DFT results

r2SCAN with HSE06 band edges gives the point defect v_O in gallium vanadate (Cmcm, no. 63) (site 8f at 0 0.24 0.03) (remark: further charges may be stable) a transition level above valence band (+1/0) of 3.41 eV, a transition level below conduction band (+1/0) of 1.35 eV, a transition level above valence band (0/-1) of 3.74 eV and a transition level below conduction band (0/-1) of 1.02 eV.

r2SCAN with HSE06 band edges predicts that Zn on Se's site in Zn3BeSe4 (P-43m) has a transition level above valence band (+2/+1) of 1.27 eV, a transition level below conduction band (+2/+1) of 1.71 eV, a transition level above valence band (+1/0) of 1.49 eV, a transition level below conduction band (+1/0) of 1.50 eV, a transition level above valence band (0/-1) of 2.22 eV and a transition level below conduction band (0/-1) of 0.77 eV.

r²SCAN gives C on O's site next to interstitial Li in α-quartz SiO2 (P3221) (remark: the host may rearrange around C_O–Li_i(+3); C_O–Li_i(+3) may not be converged; C_O–Li_i(+1) is lower with its parts further apart) a transition level above valence band (+3/+1) of 0.23 eV.

r2SCAN with HSE06 band edges gives O vacancy in SbP5O14 (Pnma) (site 8d at 0.12 0.5 0.68) (remark: further charges may be stable) a transition level above valence band (+2/0) of 2.92 eV, a transition level below conduction band (+2/0) of 3.41 eV, a transition level above valence band (0/-2) of 3.94 eV and a transition level below conduction band (0/-2) of 2.38 eV.

HSE predicts that the point defect V_Mg in normal spinel magnesium orthotitanate has a transition level above valence band (-1/-2) of 1.55 eV and a transition level below conduction band (-1/-2) of 4.75 eV.

r²SCAN gives a P_Se-V_W pair in 2H-tungsten diselenide (P63/mmc, no. 194) (remark: P_Se–v_W(0) can rearrange into a lower defect; P_Se–v_W can rearrange into a lower defect) a transition level above valence band (0/-1) of 0.23 eV.

HSE predicts that the point defect Mn_Sn in pirquitasite (silver zinc tin sulfide) (I-4, no. 82) has a transition level above valence band (0/-1) of 0.53 eV, a transition level below conduction band (0/-1) of 1.10 eV, a transition level above valence band (-1/-2) of 1.04 eV and a transition level below conduction band (-1/-2) of 0.59 eV.

DD-RSH-CAM gives the point defect Cr_Cu in Cu2BeSiS4 (I-42m, no. 121) a transition level above valence band (+1/0) of 1.51 eV, a transition level below conduction band (+1/0) of 1.78 eV, a transition level above valence band (0/-2) of 3.01 eV and a transition level below conduction band (0/-2) of 0.28 eV.

PBE0 predicts that a N_O-Zn_Ga pair in beta-gallium oxide (remark: N_O–Zn_Ga(+1) is lower with its parts further apart; N_O–Zn_Ga(+1) has rearranged away from the named sites; the host may rearrange around N_O–Zn_Ga(+1)) has a transition level above valence band (+2/+1) of 1.83 eV and a transition level above valence band (+1/0) of 2.13 eV.

DD-RSH-CAM predicts that the point defect C_N in BaMg3TiN4 (Cm, no. 8) (site 2a at 0.62 0 0.37) has a transition level above valence band (+1/0) of 0.88 eV, a transition level below conduction band (+1/0) of 2.92 eV, a transition level above valence band (0/-1) of 1.56 eV and a transition level below conduction band (0/-1) of 2.23 eV.

HSE predicts that Mg vacancy in MgS (F-43m) has a transition level above valence band (-1/-2) of 2.00 eV and a transition level below conduction band (-1/-2) of 2.52 eV.

HSE predicts that the point defect C_O in SrWON2 (P1, no. 1) (site 1a at 0.25 0.75 0.27) has a transition level above valence band (+4/+3) of 0.95 eV and a transition level below conduction band (+4/+3) of 0.46 eV.

DD-RSH-CAM gives O vacancy in Na2PdO2 (Immm) a transition level above valence band (0/-1) of 3.30 eV and a transition level below conduction band (0/-1) of 1.55 eV.

HSE predicts that the point defect F_Se in RuAsSe (P21, no. 4) (site 2a at 0.35 0.88 0.88) has a transition level above valence band (+1/0) of 0.77 eV, a transition level below conduction band (+1/0) of 0.92 eV, a transition level above valence band (0/-1) of 1.00 eV and a transition level below conduction band (0/-1) of 0.69 eV.

HSE predicts that Ti on Zr's site next to a vacancy of Zr in monoclinic ZrO2 (P21/c) (remark: the host may rearrange around Ti_Zr–v_Zr(0); the host may rearrange around Ti_Zr–v_Zr(-2); Ti_Zr–v_Zr can rearrange into a lower defect) has a transition level above valence band (0/-2) of 1.92 eV and a transition level below conduction band (0/-2) of 3.29 eV.

r²SCAN gives a Ti_Hf-V_O pair in zircon-type hafnium silicate (remark: some electrons of Ti_Hf–v_O(-3) may be the host's own) a transition level above valence band (-2/-3) of 5.93 eV.